Calculated properties

* AgLaBaTeS2 [No. 63]: r2SCAN+rVV10 DOS-weighted average of E − E_VBM over occupied La 4f states -1.47 eV, Te 5s PDOS per atom integrated over occupied states 1.8, DOS-weighted average of E − E_VBM over occupied Te 5s states -10.52 eV, Te 5p PDOS per atom integrated over occupied states 4.9, DOS-weighted average of E − E_VBM over occupied Te 5p states -1.99 eV, S 3p PDOS per atom integrated over occupied states 5.0